DFT results

We ran r²SCAN and r²SCAN+rVV10 on MgCdSe2 [I-42d] (remark: signs depend on the cell's orientation) and found that its Pockels coefficient (r63) is -2.54 pm/V and its Pockels coefficient (r41) is -2.22 pm/V.
When tungsten molybdenum selenide (W₇MoSe₁₆) [#187] is calculated with r²SCAN and r²SCAN+rVV10 (remark: signs depend on the cell's orientation), the Pockels coefficient (r22) is -0.03 pm/V.
We ran r²SCAN and r²SCAN+rVV10 on cadmium zinc telluride (Cd₂ZnTe₃) [#9] (remark: signs depend on the cell's orientation) and found that its Pockels coefficient (r13) is 2.82 pm/V, its Pockels coefficient (r51) is 2.81 pm/V, its Pockels coefficient (r53) is -0.07 pm/V and its Pockels coefficient (r31) is -0.03 pm/V.
We ran r²SCAN and r²SCAN+rVV10 on Cu₃NbTe₃S [#160] (remark: signs depend on the cell's orientation) and found that its Pockels coefficient (r22) is -1.72 pm/V, its Pockels coefficient (r33) is 0.42 pm/V, its Pockels coefficient (r51) is -0.36 pm/V and its Pockels coefficient (r13) is 0.04 pm/V.
We ran r2SCAN on NH4LiBeF4 [Pna21] (remark: signs depend on the cell's orientation) and found that its Pockels coefficient (r42) is 1.55 pm/V, its Pockels coefficient (r23) is 0.73 pm/V, its Pockels coefficient (r13) is -0.66 pm/V, its Pockels coefficient (r33) is -0.09 pm/V and its Pockels coefficient (r51) is -0.08 pm/V.
We ran r²SCAN and r²SCAN+rVV10 on magnesium mercury telluride (Mg₃HgTe₄) [#215] (remark: signs depend on the cell's orientation) and found that its Pockels coefficient (r41) is -6.38 pm/V.
When IrNb3(PO4)6 [R3] is calculated with r2SCAN (remark: signs depend on the cell's orientation), the Pockels coefficient (r33) is 10.4 pm/V, the Pockels coefficient (r22) is -5.71 pm/V, the Pockels coefficient (r51) is -4.38 pm/V, the Pockels coefficient (r13) is -3.57 pm/V, the Pockels coefficient (r11) is 0.78 pm/V and the Pockels coefficient (r41) is 0.64 pm/V.
We ran r²SCAN and r²SCAN+rVV10 on Mg₂TeS [#160] (remark: signs depend on the cell's orientation) and found that its Pockels coefficient (r13) is 0.75 pm/V, its Pockels coefficient (r33) is 0.48 pm/V, its Pockels coefficient (r51) is 0.34 pm/V and its Pockels coefficient (r22) is 0.13 pm/V.
When Ga₇BN₈ [#8] is calculated with r2SCAN (remark: signs depend on the cell's orientation), the Pockels coefficient (r11) is -0.74 pm/V, the Pockels coefficient (r42) is -0.49 pm/V, the Pockels coefficient (r21) is 0.47 pm/V, the Pockels coefficient (r62) is 0.38 pm/V, the Pockels coefficient (r23) is -0.36 pm/V and the Pockels coefficient (r31) is 0.33 pm/V.
When lanthanum tungsten oxide (La₂WO₆) [#19] is calculated with r2SCAN (remark: signs depend on the cell's orientation), the Pockels coefficient (r41) is -0.23 pm/V, the Pockels coefficient (r52) is -0.12 pm/V and the Pockels coefficient (r63) is -0.04 pm/V.
When Sr₂VO₃(PO₄) [#8] is calculated with r2SCAN (remark: signs depend on the cell's orientation), the Pockels coefficient (r11) is -6.22 pm/V, the Pockels coefficient (r13) is 1.98 pm/V, the Pockels coefficient (r51) is 1.16 pm/V, the Pockels coefficient (r62) is 0.55 pm/V, the Pockels coefficient (r53) is -0.22 pm/V and the Pockels coefficient (r31) is 0.21 pm/V.
We ran r²SCAN and r²SCAN+rVV10 on zinc beryllium telluride (Zn₃BeTe₄) [#121] (remark: signs depend on the cell's orientation) and found that its Pockels coefficient (r63) is 2.56 pm/V and its Pockels coefficient (r41) is 2.55 pm/V.